Simulation summary

Ba5Se4S (space group Immm), F on Se's site, site 4j at 0.5 0 0.3, in the growth that favours it most by r2SCAN+rVV10 with HSE06 band edges -> formation energy with Fermi level at valence band top (charge +1) -1.84 eV, formation energy with Fermi level at valence band top (charge 0) 0.96 eV
2H-WS2 (space group P63/mmc), Nb on W's site, in the growth that favours it most by r2SCAN+rVV10 with HSE06 band edges -> formation energy with Fermi level at valence band top (charge 0) 0.23 eV, formation energy with Fermi level at valence band top (charge -1) 0.32 eV
Cu$_{2}$TiSe$_{3}$ (space group C2/m, No. 12), point defect $\mathrm{V_{Cu}}$, 4i, frac. coords. 0.29 0 0.56, growth conditions minimizing the defect's E$_{form}$ by r2SCAN with HSE06 band edges -> formation energy with Fermi level at valence band top (charge 0) 0.39 eV, formation energy with Fermi level at valence band top (charge -1) 0.41 eV
SrZrO3 (space group Pnma), interstitial H, in the growth that favours it most by r2SCAN with HSE06 band edges -> formation energy with Fermi level at valence band top (charge +1) -1.84 eV, formation energy with Fermi level at valence band top (charge -1) 6.35 eV
PbB$_{4}$O$_{7}$ (space group Pmn2$_{1}$, No. 31), point defect $\mathrm{Si_{B}}$, 4b lattice site, (x, y, z) = (0.12, 0.67, 0.49), growth limit where this defect forms most easily by r2SCAN with HSE06 band edges (remark: further charges may be stable) -> formation energy with Fermi level at valence band top (charge +1) -1.81 eV
MgSi$_{2}$B$_{12}$ (space group Pnma, No. 62), point defect $\mathrm{Ge_{Si}}$, Wyckoff position 4c at (0.42, 0.25, 0.1), growth conditions giving the defect its lowest formation energy by r2SCAN with HSE06 band edges -> formation energy with Fermi level at valence band top (charge 0) 0.03 eV
feldspar-type SrGa$_{2}$Si$_{2}$O$_{8}$, point defect $\mathrm{Cr_{Ga}}$, 8f site at (0.13, 0.07, 0.88), most favorable growth conditions for the defect by r2SCAN with HSE06 band edges -> formation energy with Fermi level at valence band top (charge -3) 17.85 eV
Dy3CuGeSe7 (space group P63), Dy on Cu's site, in the growth that favours it most by r2SCAN with HSE06 band edges (remark: further charges may be stable) -> formation energy with Fermi level at valence band top (charge +2) -0.14 eV, formation energy with Fermi level at valence band top (charge 0) 3.55 eV
Y3Au3Bi4 (space group I-43d), Mg on Y's site, in the growth that favours it most by r2SCAN+rVV10 with HSE06 band edges -> formation energy with Fermi level at valence band top (charge 0) 1.32 eV, formation energy with Fermi level at valence band top (charge -1) 1.32 eV
Sr$_{2}$SnO$_{4}$ (space group Cmce, No. 64), point defect $\mathrm{H_{i}}$, under the most favorable growth conditions for the defect by r2SCAN with HSE06 band edges -> formation energy with Fermi level at valence band top (charge +1) -1.83 eV, formation energy with Fermi level at valence band top (charge -1) 5.49 eV
triclinic CuO8W2Y (space group P-1, triclinic), Mg at the Cu position (MgCu), in the growth that favours it most by r2SCAN with HSE06 band edges (remark: further charges may be stable) -> formation energy with Fermi level at valence band top (charge 0) 1.68 eV
CdZnO$_{2}$ (space group Pna2$_{1}$, No. 33), point defect $\mathrm{Al_{Zn}}$, under the most favorable growth conditions for the defect by r2SCAN with HSE06 band edges (remark: further charges may be stable; Its formation energy is below zero at every Fermi level, so either the crystal takes up this defect in bulk, or a competing phase that would limit it isn't listed) -> formation energy with Fermi level at valence band top (charge +1) -2.15 eV
RbSn2(PO4)3 (space group R-3), Sb on Sn's site, site 6c at 0 0 0.34, in the growth that favours it most by r2SCAN with HSE06 band edges -> formation energy with Fermi level at valence band top (charge +1) -2.96 eV, formation energy with Fermi level at valence band top (charge -1) 4.80 eV
MgSn$_{2}$O$_{5}$ (space group Cmcm, No. 63), point defect $\mathrm{F_{O}}$, 8f site at (0, 0.05, 0.12), most favorable growth conditions for the defect by r2SCAN with HSE06 band edges -> formation energy with Fermi level at valence band top (charge +1) -2.45 eV, formation energy with Fermi level at valence band top (charge 0) 1.10 eV
Sn$_{2}$O(CN$_{2}$) (space group Pccn, No. 56), point defect $\mathrm{V_{Sn}}$, Δμ from equilibrium with the host's decomposition products by r2SCAN with HSE06 band edges -> formation energy with Fermi level at valence band top (charge 0) 2.57 eV, formation energy with Fermi level at valence band top (charge -1) 2.59 eV, formation energy with Fermi level at valence band top (charge -2) 2.63 eV
Ba$_{4}$B$_{2}$ON$_{4}$ (space group Cmce, No. 64), point defect $\mathrm{V_{N}}$, under the most favorable growth conditions for the defect by r2SCAN with HSE06 band edges (remark: further charges may be stable) -> formation energy with Fermi level at valence band top (charge +1) -1.68 eV, formation energy with Fermi level at valence band top (charge 0) 1.48 eV, formation energy with Fermi level at valence band top (charge -1) 4.92 eV, formation energy with Fermi level at valence band top (charge -2) 8.63 eV, formation energy with Fermi level at valence band top (charge -3) 12.79 eV
Sr$_{2}$Ge$_{3}$O$_{8}$ (space group C2/m, No. 12), point defect $\mathrm{Ge_{i}}$, under the most favorable growth conditions for the defect by r2SCAN with HSE06 band edges -> formation energy with Fermi level at valence band top (charge +4) -7.98 eV, formation energy with Fermi level at valence band top (charge +3) -4.35 eV, formation energy with Fermi level at valence band top (charge 0) 4.80 eV, formation energy with Fermi level at valence band top (charge -1) 8.84 eV, formation energy with Fermi level at valence band top (charge -2) 12.69 eV
Y$_{4}$C$_{7}$ (space group P2$_{1}$/c, No. 14), point defect $\mathrm{V_{Y}}$, Wyckoff position 4e (0.12, 0.04, 0.38), at the chemical potential limit most favorable to the defect by r2SCAN with HSE06 band edges -> formation energy with Fermi level at valence band top (charge 0) 6.17 eV, formation energy with Fermi level at valence band top (charge -1) 6.17 eV, formation energy with Fermi level at valence band top (charge -2) 6.21 eV, formation energy with Fermi level at valence band top (charge -3) 6.28 eV
AgCuZnSnTe$_{4}$ (space group I$\bar{4}$, No. 82), point defect $\mathrm{F_{Te}}$, under the most favorable growth conditions for the defect by r2SCAN+rVV10 with HSE06 band edges (remark: further charges may be stable) -> formation energy with Fermi level at valence band top (charge +1) 1.65 eV, formation energy with Fermi level at valence band top (charge -1) 1.93 eV
AgCd$_{2}$AlO$_{4}$ (space group I$\bar{4}$2m, No. 121), point defect $\mathrm{Si_{Al}}$, Δμ from equilibrium with the host's decomposition products by r2SCAN with HSE06 band edges (remark: further charges may be stable; Its formation energy is below zero at every Fermi level, so either the crystal takes up this defect in bulk, or a competing phase that would limit it isn't listed) -> formation energy with Fermi level at valence band top (charge +1) -1.36 eV
Ta$_{2}$RuPtSn$_{2}$ (space group I$\bar{4}$2d, No. 122), point defect $\mathrm{V_{Ta}}$, under the most favorable growth conditions for the defect by r2SCAN with HSE06 band edges -> formation energy with Fermi level at valence band top (charge +1) 3.04 eV, formation energy with Fermi level at valence band top (charge 0) 3.26 eV, formation energy with Fermi level at valence band top (charge -1) 3.58 eV, formation energy with Fermi level at valence band top (charge -2) 4.33 eV, formation energy with Fermi level at valence band top (charge -3) 5.18 eV
Ba$_{2}$Si$_{5}$N$_{8}$ (space group Pmn2$_{1}$, No. 31), point defect $\mathrm{N_{i}}$, under the most favorable growth conditions for the defect by r2SCAN with HSE06 band edges -> formation energy with Fermi level at valence band top (charge +1) 3.18 eV, formation energy with Fermi level at valence band top (charge 0) 4.21 eV, formation energy with Fermi level at valence band top (charge -1) 6.38 eV, formation energy with Fermi level at valence band top (charge -2) 10.18 eV, formation energy with Fermi level at valence band top (charge -3) 13.23 eV
CdIn$_{2}$GeAs$_{4}$ (space group I$\bar{4}$2m, No. 121), point defect $\mathrm{Ge_{In}}$, under the most favorable growth conditions for the defect by r2SCAN+rVV10 with HSE06 band edges -> formation energy with Fermi level at valence band top (charge +1) -0.15 eV, formation energy with Fermi level at valence band top (charge 0) 0.31 eV
wurtzite BeTe, point defect $\mathrm{Ga_{Be}}$, under the most favorable growth conditions for the defect by r2SCAN with HSE06 band edges -> formation energy with Fermi level at valence band top (charge +1) -0.31 eV, formation energy with Fermi level at valence band top (charge 0) 1.63 eV, formation energy with Fermi level at valence band top (charge -1) 3.56 eV